Computed values

Be on In's site next to Be on In's site in zinc-blende InP in F-43m was studied in HSE06, where its binding energy (positive if they attract) (Fermi level at mid-gap) equals -0.39 eV and its binding energy (positive if they attract) (Fermi level at the conduction band's bottom) equals -0.39 eV.
Ti on Zr's site next to interstitial F in monoclinic ZrO2 in P21/c was studied in HSE06 (remark: Ti_Zr–F_i can rearrange into a lower defect; F_i can rearrange into a lower defect), where its binding energy (positive if they attract) (Fermi level at mid-gap) equals 0.19 eV and its binding energy (positive if they attract) (Fermi level at the conduction band's bottom) equals -0.08 eV.